CaTe2 in I4/mcm by HSE06 → computed band-gap energy 0.64 eV